Simulation summary

| crystal | space group | system | functional | remark | result |
|---|---|---|---|---|---|
| BaSrCuGeSi2 | No. 69 | - | r2SCAN | - | barium electric field gradient (Vzz) 6.08 ×10²¹ V/m²; EFG asymmetry parameter η at the Ba site 0.64; magnitude of the Ba quadrupole coupling constant 34.7 MHz; maximum barium nuclear quadrupole resonance (NQR) frequency 18.5 MHz; strontium electric field gradient (Vzz) -1.48 ×10²¹ V/m²; EFG asymmetry parameter η at the Sr site 0.19 |
| TaI2Cl3 | No. 2 | H_{i} | DD-RSH-CAM | - | trap level Et − Ev (0/+1) 2.01 eV; trap depth Ec − Et (0/+1) 1.32 eV; trap level Et − Ev (−1/0) 2.85 eV; trap depth Ec − Et (−1/0) 0.49 eV |
| C2H3InO5 | I-42d | - | r²SCAN+rVV10 | - | K/G 3.89; speed of sound (longitudinal) 4.09 km s⁻¹; shear wave velocity 1.79 km s⁻¹; average speed of sound 2.02 km s⁻¹; Debye temperature (ΘD) 274 K; κph,min 0.89 W/(m·K) |
| HfPdAg | No. 63 | - | r2SCAN | - | elastic stiffness C44 60.5 GPa; elastic stiffness C55 23.3 GPa; elastic stiffness C66 67.5 GPa |
| molybdenum(110)/SrMg2Sb2(10-11) interface, coincidence cell 2 | - | - | r²SCAN+rVV10 | this method failed a lab check: work of separation | work of separation 1.69 J m⁻² |
| ZrCo4Al | No. 216 | - | r2SCAN | - | avg. Bader vol. (Zr) 13.1 Å^3; avg. Bader vol. (Co) 13.6 Å^3; avg. Bader vol. (Al) 10.6 Å^3 |
| Sc4Ir7Si6 | Im-3m | - | r2SCAN | - | average on-site force constant of Sc 116 N/m; average on-site force constant of Ir 243 N/m; average on-site force constant of Si 190 N/m |
| CdZn2Se3 | No. 156 | at 1.5 GPa | Stillinger-Weber (force field) | - | cell volume per atom 23.7 Å³ per atom |
| IrWO6 | No. 14 | - | r2SCAN | - | Ir RMS displacement per axis at 298 K 0.053 angstrom; W RMS displacement per axis at 298 K 0.062 angstrom; O RMS displacement per axis at 298 K 0.081 angstrom |
| Ni9Sn2Ge | No. 123 | - | r2SCAN | - | occupation n_4s per Ge atom 1.5; band center ε_4s − EF of occupied Ge states -9.75 eV; occupation n_4p per Ge atom 3.0; band center ε_4p − EF of occupied Ge states -4.89 eV |
| BaSr5S2Se4 | No. 12 | - | PBEsol | - | E_form -2.11 eV atom⁻¹ |
| rhenium(VII) oxide (Re2O7) | No. 19 | - | r2SCAN | - | calculated energy gap 3.24 eV |
| MAX-phase Ti2GeC | - | - | r2SCAN | - | Drude plasma energy 4.7 eV; RMS Fermi speed 0.51 ×10⁶ m/s; N(EF) for both spins 0.42 per eV per atom; λep 0.36; transport e-ph coupling strength (λtr) 0.43; median phonon energy weighted by α_tr²F(ω)/ω 22 meV |
| ordered Hf0.25Zr0.5Ti0.25O2 | No. 35 | - | PET-OMAD-S (machine-learned potential) | - | cell volume per atom 12.0 Å³ per atom |
| Ag2HgSnTe2S2 | Fmm2 | (001) surface, ending in half a plane of Ag over 2 S and, on the other side, ending in half a plane of Ag over 2 Te | r²SCAN+rVV10 | - | avg. surface energy γs 0.38 J m⁻²; half the trace of the mean surface stress tensor (tensile positive) -0.2 N/m |
| La6AsO12 | No. 148 | - | r2SCAN | - | slope of ln(magnetic moment) vs. ln(volume) 0.22; bulk modulus 123 GPa |
| RuRh5Al6 | No. 71 | Ru-99 Moessbauer spectrometry | r2SCAN | - | Ru Mössbauer isomer shift with respect to ruthenium metal -0.47 mm/s; electric quadrupole interaction parameter eQV_zz for ruthenium -0.12 mm/s; ruthenium electric field gradient (Vzz) -1.49 ×10²¹ V/m²; EFG asymmetry parameter η at the Ru site 0.46 |
| Mg6VO8 | No. 225 | - | r²SCAN+U | - | mean V spin magnetic moment including the spin polarization it induces 1 μB |
| YMgGa | P-62m | electrons | r²SCAN + spin-orbit coupling | The undoped crystal's own electrons and holes change the coefficient by 10 μV/K or more up to 10²¹ per cm³ at 300 K, up to 10²¹ at 600 K and up to 10²¹ at 900 K, and the second set's often at heavier doping and lower temperature too. Those values hang on the overlap, and on giving electrons and holes the same relaxation time. r2SCAN can close a real gap. HSE06 gives these bands no gap | Seebeck coefficient α for a doping density of 1e+18/cm³ at 900 K -29 uV/K; Seebeck coefficient α for a doping density of 1e+19/cm³ at 900 K -30 uV/K; Seebeck coefficient α for a doping density of 1e+20/cm³ at 900 K -36 uV/K; Seebeck coefficient α for a doping density of 1e+21/cm³ at 900 K -63 uV/K |
| USe2O7 | P-1 | - | r2SCAN | - | r2SCAN Eg w/o SOC 2.54 eV |
| CaMoF6 | R-3 | - | r²SCAN+U | - | average on-site force constant of Ca 145 N/m; average on-site force constant of Mo 607 N/m; average on-site force constant of F 108 N/m |
| ZrGeF6 | No. 13 | hole carriers | r²SCAN + spin-orbit coupling | - | Seebeck coefficient α for a doping density of 1e+18/cm³ at 900 K 796 uV/K; Seebeck coefficient α for a doping density of 1e+19/cm³ at 900 K 598 uV/K; Seebeck coefficient α for a doping density of 1e+20/cm³ at 900 K 400 uV/K; Seebeck coefficient α for a doping density of 1e+21/cm³ at 900 K 205 uV/K |
| BiFe(SeO3)3 | No. 19 | (001) slab, Se termination above O | r²SCAN+U | - | E_surf 0.33 J m⁻² |
| molybdenum dibromide dioxide (MoO2Br2) | No. 9 | - | r²SCAN+rVV10 and r²SCAN | - | strongest infrared line wavenumber 718 cm^-1; highest infrared intensity among the vibrational modes 1839 km/mol; total infrared absorption intensity 4390 km/mol; max. polar LO freq. 944 cm^-1 |